Calculated properties

compound, symmetry, functional, remark, ratio of bulk to shear moduli (K/G), longitudinal elastic wave velocity (vl) [km s⁻¹], S-wave velocity VS [km s⁻¹], average sound velocity [km s⁻¹], Debye characteristic temperature [K], amorphous limit of the lattice thermal conductivity [W/m-K]
Mg₆HfO₈, Fm-3m, DFT (r2SCAN), -, 1.38, 7.53, 4.57, 5.05, 687, 1.9
CrPd₆Ag, P4/mmm, DFT (r2SCAN), "metallic, and in good metals electrons carry most of the heat", 3.22, 4.59, 2.15, 2.42, 292, 0.81
Nd4Os6O19, I23, DFT (r2SCAN), -, 1.98, 4.64, 2.55, 2.84, 366, 1.0
perovskite-type PrRh₃B, -, DFT (r2SCAN), "metallic, and in good metals electrons carry most of the heat", 2.24, 5.39, 2.85, 3.19, 382, 1.0
BaTeSe3, Pnma, r2SCAN+rVV10, -, 1.93, 3.03, 1.68, 1.87, 177, 0.36
perovskite LaPdO₃, -, DFT (r2SCAN), "metallic, and in good metals electrons carry most of the heat", 5.25, 5.39, 2.10, 2.38, 302, 0.97
NdPd₂As₂, I4/mmm, DFT (r2SCAN), "metallic, and in good metals electrons carry most of the heat", 2.99, 4.35, 2.09, 2.35, 262, 0.67
V₁₄MoRu, P4/mmm, DFT (r2SCAN), "metallic, and in good metals electrons carry most of the heat", 4.14, 6.00, 2.56, 2.90, 363, 1.1
manganese(III) fluoride (MnF₃), P-1, r2SCAN+U, -, 1.27, 3.84, 2.38, 2.62, 332, 0.87
Ce(H₂PO₂)₃·H₂O, P-1, r2SCAN+rVV10, -, 2.55, 3.85, 1.96, 2.19, 291, 0.86
Mg₂PdZn₅, I4/mmm, DFT (r2SCAN), "metallic, and in good metals electrons carry most of the heat", 4.69, 4.10, 1.67, 1.89, 227, 0.67
CaCoIr₂Ga₄, R-3m, DFT (r2SCAN), "metallic, and in good metals electrons carry most of the heat", 2.12, 4.17, 2.25, 2.51, 293, 0.74